Calculations on Sr₂CaAl₂P₄ (C2/m) (at a temperature of 600 K) with DFT-r2SCAN yield a median speed (heat carriers along the worst direction) of 2.4 km/s and a median lifetime (heat carriers along the worst direction) of 5.4 ps.
Calculations on a (101̄1) slab of BaCa₂Se₃ (P3̄m1) (outermost layer a half-occupied layer of Ba, subsurface Se) with r²SCAN+rVV10 yield a surface energy of 0.69 J/m2.
With rVV10, we obtain for C₂₈H₂₆N₄S₄ (P1̄) (remark: doubtful: the cell isn't fully relaxed) a lowest optical phonon at the zone centre (negative if imaginary) of 34.79 cm⁻¹.
Calculations on SrNbO3 (Imma) with DFT-r2SCAN yield a mean Bader charge (Sr) of 1.63 e, a mean Bader charge (Nb) of 2.48 e and a mean Bader charge (O) of -1.37 e.